Simulation summary

rhombohedral Na8ZrO6 (R-3); DFT-r2SCAN; unit cell volume (hexagonal axes) 575.1 Å³; number of atoms in the cell 45; volume per atom 12.78 Å³
monoclinic Ru2VO4F2 (C2/m); r2SCAN+U; unit cell volume (Z = 2) 218.0 Å³; volume per atom 12.11 Å³
rhombohedral LiLa2FeO6 (R-3); r2SCAN+U; unit cell volume (hexagonal axes, Z = 3) 338.4 Å³; volume per atom 11.28 Å³
CrCu5 (Cmmm); DFT-HSE06; unit cell volume 153.2 Å³; number of atoms in the cell 12